crystal	space group	theory	remark	magnetic moment [μB per formula unit]
Ba2SeS	R-3m	r²SCAN+rVV10	-	0.00
ZrNi4P2	P42/mnm	r²SCAN+rVV10	-	0.00
rutile CuF₂	P4₂/mnm, #136	PBEsol+SOC	not the ground state	0.00
rhombohedral LaOF	R-3m	vdW-DF3-opt2	-	0.00
In₂AlF₉	P321, #150	r²SCAN	-	0.00
Zr₂VSi	P4/n, #85	r²SCAN	-	0.00
Li3Pb2USe6	C2/m	r²SCAN+rVV10	-	0.00
Ir₄YBiO₁₂	C2/m, #12	HISS	another spin order may be lower	6.00
Li₂O	P4₂/mnm, #136	r²SCAN	-	0.00
Zn3Be6SeS8	Imm2	r²SCAN+rVV10	-	0.00
In6As2Se5S	Cm	r²SCAN+rVV10	-	0.00
VSeNbO₆	Ima2, #46	r²SCAN	-	0.00
NiCdZnO3	Imm2	GGA-PBEsol	another spin order may be lower	2.02
MgWRh₂	P4/mmm, #123	r²SCAN	-	0.00
Ba₃FeC₄	P-1, #2	HSE12	another spin order may be lower	1.08
WCrMn2Fe2Al2	P-4m2	r²SCAN	-	0.00
MnPtNi₄	Cmmm, #65	GGA-PBEsol	-	6.03
Ti₃Ag	Pm-3m, #221	GGA-PBEsol	doubtful: differences from other cells or methods may come from unequal k-meshes, smearings or other settings	0.00
MnCoPb	F-43m, #216	GGA-PBE	another spin order may be lower	3.47
Ti₄N₃	Cmmm, #65	r²SCAN	-	0.00
BaSrRu₂O₆	I-42m, #121	r²SCAN	another spin order may be lower	4.06
Hg₄(BF₄)F	Cm, #8	optB86b-vdW	-	0.00
Co3InSn2	P4mm	r²SCAN+rVV10	another spin order may be lower	4.25
Li₂Ba₂LaN₃	P3m1, #156	r²SCAN	-	0.00
TcPt₂	I4/mmm, #139	r²SCAN	-	0.00
Co₄NiRh	P-1, #2	r²SCAN	-	9.07
MgIn2Se4	R-3m	rev-vdW-DF2	-	0.00
Sc₄ZrP₅	P6₃/mmc, #194	GGA-PBEsol	-	0.00
Zr2Pd3AgIn2	R3m	r²SCAN	-	0.00
PbSc₂NpO₈	Cmmm, #65	r²SCAN	-	0.00
ZnBeS₂	Pna2₁, #33	HSE06	-	0.00
SmRuGe	P4/nmm, #129	r²SCAN	4f moments left out	0.00